Computed values

DFT-r2SCAN gives Rh2FeGa in P4/mmm a per-atom electron population of the occupied Ga(4p) states of 2.3 and a centre of gravity of the occupied Ga 4p states with respect to the Fermi energy of -4.42 eV. DFT-r2SCAN gives TlFe2Se2 in Cmcm a per-atom electron population of the occupied Tl(6s) states of 1.9, a thallium 6s band centre (filled states only, valence band top at zero) of -6.05 eV, a per-atom electron population of the occupied Tl(6p) states of 1.0, a per-atom electron population of the occupied Fe(3d) states of 6.6, an iron 3d band centre (filled states only, valence band top at zero) of -3.12 eV and a per-atom electron population of the occupied Se(4p) states of 4.7. DFT-r2SCAN predicts that La5Ag2Au in No. 140 has a per-atom electron population of the occupied Au(5d) states of 9.5 and a centre of gravity of the occupied Au 5d states with respect to the Fermi energy of -4.82 eV. r2SCAN+U+rVV10 gives LiV5Cl12 in No. 12 a per-atom electron population of the occupied V(3d) states of 3.6, a centre of gravity of the occupied V 3d states with respect to the Fermi energy of -1.42 eV, a per-atom electron population of the occupied Cl(3p) states of 5.5 and a centre of gravity of the occupied Cl 3p states with respect to the Fermi energy of -3.91 eV. DFT-r2SCAN predicts that Fe4Ir2InSi in No. 115 has a per-atom electron population of the occupied Fe(3d) states of 6.7, a centre of gravity of the occupied Fe 3d states with respect to the Fermi energy of -2.83 eV, a per-atom electron population of the occupied Ir(5d) states of 8.2, a centre of gravity of the occupied Ir 5d states with respect to the Fermi energy of -3.54 eV, a per-atom electron population of the occupied In(5s) states of 1.2 and a centre of gravity of the occupied In 5s states with respect to the Fermi energy of -7.32 eV. DFT-r2SCAN gives RaAc2PtO5 in No. 127 a per-atom electron population of the occupied Pt(5d) states of 8.3, a platinum 5d band centre (filled states only, valence band top at zero) of -2.47 eV, a per-atom electron population of the occupied Ac(6d) states of 1.1, an actinium 6d band centre (filled states only, valence band top at zero) of -3.28 eV, a per-atom electron population of the occupied Ac(5f) states of 0.5 and an actinium 5f band centre (filled states only, valence band top at zero) of -2.69 eV. r2SCAN+rVV10 predicts that C10H16CdN6NiO2 in No. 15 has a per-atom electron population of the occupied O(2p) states of 4.4, an oxygen 2p band centre (filled states only, valence band top at zero) of -3.66 eV, a per-atom electron population of the occupied N(2p) states of 3.8, a nitrogen 2p band centre (filled states only, valence band top at zero) of -3.66 eV, a per-atom electron population of the occupied H(1s) states of 0.7 and a hydrogen 1s band centre (filled states only, valence band top at zero) of -5.21 eV. DFT-r2SCAN gives Y3Si3O10F in No. 14 a per-atom electron population of the occupied F(2p) states of 5.6 and a fluorine 2p band centre (filled states only, valence band top at zero) of -3.73 eV. DFT-r2SCAN gives Mn2CrGa in No. 123 a per-atom electron population of the occupied Ga(4p) states of 2.8 and a centre of gravity of the occupied Ga 4p states with respect to the Fermi energy of -3.73 eV. DFT-r2SCAN gives LaPt4Ga2Al in No. 166 a per-atom electron population of the occupied La(5d) states of 2.0, a centre of gravity of the occupied La 5d states with respect to the Fermi energy of -2.47 eV, a per-atom electron population of the occupied La(4f) states of 0.2, a centre of gravity of the occupied La 4f states with respect to the Fermi energy of -1.93 eV, a per-atom electron population of the occupied Pt(5d) states of 9.0 and a centre of gravity of the occupied Pt 5d states with respect to the Fermi energy of -3.82 eV. r2SCAN+U gives CuZnF4 in No. 65 a per-atom electron population of the occupied Cu(3d) states of 9.1, a copper 3d band centre (filled states only, valence band top at zero) of -3.14 eV, a per-atom electron population of the occupied Zn(3d) states of 10, a zinc 3d band centre (filled states only, valence band top at zero) of -3.66 eV, a per-atom electron population of the occupied F(2p) states of 5.8 and a fluorine 2p band centre (filled states only, valence band top at zero) of -3.49 eV. DFT-r2SCAN predicts that Ir3Pt in No. 123 has a per-atom electron population of the occupied Ir(5d) states of 7.8, a centre of gravity of the occupied Ir 5d states with respect to the Fermi energy of -3.87 eV, a per-atom electron population of the occupied Pt(5d) states of 8.9 and a centre of gravity of the occupied Pt 5d states with respect to the Fermi energy of -4.06 eV. DFT-r2SCAN gives CaCuF6 in No. 166 a per-atom electron population of the occupied Cu(3d) states of 8.6, a centre of gravity of the occupied Cu 3d states with respect to the Fermi energy of -4.40 eV, a per-atom electron population of the occupied F(2p) states of 5.6 and a centre of gravity of the occupied F 2p states with respect to the Fermi energy of -2.51 eV. DFT-r2SCAN predicts that Sr2CaAu4Zn3 in No. 115 has a per-atom electron population of the occupied Au(5d) states of 9.8, a centre of gravity of the occupied Au 5d states with respect to the Fermi energy of -4.78 eV, a per-atom electron population of the occupied Zn(3d) states of 10 and a centre of gravity of the occupied Zn 3d states with respect to the Fermi energy of -7.48 eV. DFT-r2SCAN gives RbNiPuS3 in No. 63 a per-atom electron population of the occupied Rb(4p) states of 6.0, a rubidium 4p band centre (filled states only, valence band top at zero) of -11.27 eV, a per-atom electron population of the occupied Ni(3d) states of 8.6, a nickel 3d band centre (filled states only, valence band top at zero) of -2.07 eV, a per-atom electron population of the occupied Pu(6d) states of 2.4 and a per-atom electron population of the occupied Pu(5f) states of 5.2. DFT-r2SCAN predicts that NiRhCuIn in No. 216 has a per-atom electron population of the occupied In(5s) states of 1.2, a centre of gravity of the occupied In 5s states with respect to the Fermi energy of -6.47 eV, a per-atom electron population of the occupied In(5p) states of 2.3 and a centre of gravity of the occupied In 5p states with respect to the Fermi energy of -3.61 eV. DFT-r2SCAN gives Ge2ON2 in No. 36 a per-atom electron population of the occupied N(2p) states of 4.4 and a nitrogen 2p band centre (filled states only, valence band top at zero) of -2.87 eV. DFT-r2SCAN gives HfTiCoNi in No. 216 a per-atom electron population of the occupied Ni(3d) states of 8.8 and a centre of gravity of the occupied Ni 3d states with respect to the Fermi energy of -2.43 eV. DFT-r2SCAN gives Ba3CuIn2 in No. 15 a per-atom electron population of the occupied In(5p) states of 3.1 and a centre of gravity of the occupied In 5p states with respect to the Fermi energy of -1.33 eV. DFT-r2SCAN predicts that Ti3GeO in Cmcm has a per-atom electron population of the occupied Ti(3d) states of 2.9, a centre of gravity of the occupied Ti 3d states with respect to the Fermi energy of -2.04 eV, a per-atom electron population of the occupied Ge(4s) states of 1.4, a centre of gravity of the occupied Ge 4s states with respect to the Fermi energy of -9.54 eV, a per-atom electron population of the occupied Ge(4p) states of 3.2 and a centre of gravity of the occupied Ge 4p states with respect to the Fermi energy of -3.45 eV. r2SCAN+rVV10 gives CsTl4Cl5 in No. 71 a per-atom electron population of the occupied Cs(5p) states of 6.0, a cesium 5p band centre (filled states only, valence band top at zero) of -7.12 eV, a per-atom electron population of the occupied Tl(6s) states of 1.9, a thallium 6s band centre (filled states only, valence band top at zero) of -3.50 eV, a per-atom electron population of the occupied Tl(6p) states of 0.7 and a per-atom electron population of the occupied Cl(3p) states of 5.5. DFT-r2SCAN gives Ba2Zn4Sn3Bi in P-4m2 a per-atom electron population of the occupied Sn(5p) states of 3.8, a centre of gravity of the occupied Sn 5p states with respect to the Fermi energy of -2.44 eV, a per-atom electron population of the occupied Bi(6s) states of 1.9, a centre of gravity of the occupied Bi 6s states with respect to the Fermi energy of -11.17 eV, a per-atom electron population of the occupied Bi(6p) states of 4.0 and a centre of gravity of the occupied Bi 6p states with respect to the Fermi energy of -3.05 eV. DFT-r2SCAN gives Y2ScHf3N6 in C2/m a per-atom electron population of the occupied N(2p) states of 4.2 and a centre of gravity of the occupied N 2p states with respect to the Fermi energy of -4.84 eV. r2SCAN+U predicts that FeSc2SnO6 in No. 1 has a per-atom electron population of the occupied Sn(5p) states of 0.9, a tin 5p band centre (filled states only, valence band top at zero) of -5.44 eV, a per-atom electron population of the occupied O(2p) states of 5.1 and an oxygen 2p band centre (filled states only, valence band top at zero) of -3.80 eV.